Simulation summary

Mg4 S1 Te3 [Pmm2, #25]
functional: diffusion Monte Carlo on cohesion (with LDA's fixed nodes)
atomisation energy per atom calculated with diffusion QMC: 3.26 eV per atom

Be2 Mg1 Se3 [Cc, #9]
functional: diffusion Monte Carlo on cohesion (with LDA's fixed nodes)
atomisation energy per atom calculated with diffusion QMC: 3.83 eV per atom